DFT results

DFT (PBE) predicts that Li2NiH4 (I4/mmm) has a volume of the unit cell (Z = 2) of 116.5 Å³. r2SCAN meta-GGA predicts that the Sc-Rh-Pt-Ga compound ScRhPtGa (I-4m2, tetragonal) has a cell volume V (8 atoms) of 122.9 Å³. revPBE+D3 predicts that La3CuGeSe7 (P63) has a conventional cell volume (24 atoms) of 589.4 Å³. HSE06 hybrid DFT gives Ga5Al3P8 (R3m) a cell volume (hexagonal axes) of 981.7 Å³ and a number of formula units Z of 3. r2SCAN meta-GGA predicts that VCoGe (vanadium cobalt germanide) (Pnma, orthorhombic) has a volume of the unit cell (12 atoms) of 155.6 Å³. DFT (PBEsol) gives the La-Ir-Zn compound La4IrZn3 (Fmmm, orthorhombic) a unit cell volume (32 atoms) of 775.9 Å³ and a volume per atom of 24.25 Å³. r2SCAN+D3(BJ) predicts that Hf2TiSe6 (hafnium titanium selenide) (P-31m, trigonal) has a unit-cell volume of 216.4 Å³, a number of formula units Z of 1 and a volume per atom of 24.04 Å³. DFT (PBE) gives WO2Se (P4/mmm, tetragonal) a unit cell volume of 73.54 Å³ and a number of formula units Z of 1. PET-OMat-S (machine-learned potential) predicts that the Co-Ni-Cu compound CoNiCu (P3m1, trigonal) has a unit cell volume (Z = 1) of 33.39 Å³. PET-OMat-S (machine-learned potential) predicts that Ge3N4 (I-43d, cubic) has a volume of the conventional unit cell (Z = 4) of 326.1 Å³. r2SCAN meta-GGA predicts that InAl2PAs2 (I-4m2, tetragonal) has a volume of the conventional unit cell of 284.8 Å³, a number of atoms in the cell of 12 and a volume per atom of 23.73 Å³. r2SCAN meta-GGA gives Zn2TiON2 (Cmc21, orthorhombic) a unit cell volume of 290.6 Å³ and a number of atoms in the cell of 24. DFT (PBEsol) predicts that LaPdGa2Si (I4mm) has a cell volume V (Z = 2) of 189.4 Å³. HSE06 hybrid DFT predicts that Ba3Sr9Bi4Br12 (barium strontium bismuth bromide) (C2, monoclinic) has a unit cell volume of 2327 Å³ and a number of formula units Z of 2. r2SCAN meta-GGA predicts that CoCr2Se4 (cobalt chromium selenide) (Fd-3m, cubic) has a unit cell volume (Z = 8) of 1142 Å³ and a volume per atom of 20.39 Å³. vdW-DF-C09 predicts that GaSbCl (P-3m1, trigonal) has a conventional cell volume of 147.5 Å³, a number of atoms in the cell of 6 and a volume per atom of 24.59 Å³.